| Crystal | Symmetry | Theory | Calculated E_g^dir (G0W0+SOC) [eV] | Calculated E_g,dir − E_g (G0W0+SOC) [eV] |
|---|---|---|---|---|
| Bi2O2Se | No. 139 | G₀W₀@r2SCAN (with r2SCAN's spin-orbit coupling added) | 1.76 | 0.80 |
| MgHgSeS | R3m | G₀W₀@r2SCAN (with r2SCAN's spin-orbit coupling added) | 1.39 | 0.00 |
| CdLa2AsP3 | No. 4 | G₀W₀@r2SCAN (with r2SCAN's spin-orbit coupling added) | 0.72 | 0.32 |